Calculations on monoclinic NiMn2Te3 (P2_1/m) with r2SCAN+rVV10 yield a magnetic moment per formula unit of 0.00 μB.
Calculations on tetragonal Rb2CdIn4As (P4mm) with r²SCAN yield a magnetic moment per formula unit of 0.00 μB.
With rev-vdW-DF2, we obtain for monoclinic CsIrAs2Se6 (C2/m) a magnetic moment per formula unit of 0.00 μB.
With r²SCAN, we obtain for hexagonal Pt3Ag2Au3B (P-62m) a magnetic moment per formula unit of 0.00 μB.
Calculations on αII-VO(PO4) with r2SCAN+D4 yield a magnetic moment per formula unit of 0.00 μB.
With r²SCAN, we obtain for cubic RhPSe (P2_13) a magnetic moment per formula unit of 0.00 μB.
Calculations on hexagonal Hf5Ru8Pt15B4 (P-6m2) with r²SCAN (remark: the magnetic order is undecided) yield a magnetic moment per formula unit of 0.00 μB.
With GGA-PBE, we obtain for chalcopyrite ZnSiP2 a magnetic moment per formula unit of 0.00 μB.
Calculations on triclinic Cu5AuGe5BO18 (P1) with r2SCANh yield a magnetic moment per formula unit of 0.00 μB.
Calculations on PaPt3 (Pm-3m) with GGA-PBE yield a magnetic moment per formula unit of 0.78 μB.
Calculations on monoclinic Fe5O7 (Cm) with r2SCAN+U yield a magnetic moment per formula unit of 4.00 μB.
With LAK, we obtain for CaCu5-type LaNi5 a magnetic moment per formula unit of 2.04 μB.
With r²SCAN, we obtain for beta-Ti3Au a magnetic moment per formula unit of 0.00 μB.
With r2SCAN+rVV10, we obtain for AgHg2AsI2 (I-42d) a magnetic moment per formula unit of 0.00 μB.
Calculations on orthorhombic Co2CuGa2Ge (Cmmm) with r²SCAN yield a magnetic moment per formula unit of 0.00 μB.
With GGA-PBE, we obtain for cubic BaLaFe2O6 (Fm-3m) (remark: other calculations of this phase find no net moment) a magnetic moment per formula unit of 6.39 μB.
With r2SCAN+U+rVV10, we obtain for monoclinic CoGa2Br6Cl2 (C2/m) a magnetic moment per formula unit of 0.00 μB.
Calculations on tetragonal Mn2GeO6 (P4_2/mnm) with r²SCAN yield a magnetic moment per formula unit of 0.00 μB.
Calculations on orthorhombic CaMg14CoO16 (Pmmm) with r2SCAN+U yield a magnetic moment per formula unit of 0.00 μB.
With r²SCAN, we obtain for Na3BN2 (P21/c) a magnetic moment per formula unit of 0.00 μB.
Calculations on cubic NaHfReH6 (F-43m) with r²SCAN yield a magnetic moment per formula unit of 0.00 μB.
Calculations on monoclinic Hf2VS4Te2 (Cm) with HSE06+D3(BJ) (remark: another spin order may be lower) yield a magnetic moment per formula unit of 1.80 μB.
With GGA-PBEsol, we obtain for hexagonal Mn2Ge (P6_3/mmc) (remark: other calculations of this phase find no net moment) a magnetic moment per formula unit of 4.21 μB.
Calculations on tetragonal Tl4TiO4 (P4/mbm) with r²SCAN yield a magnetic moment per formula unit of 0.00 μB.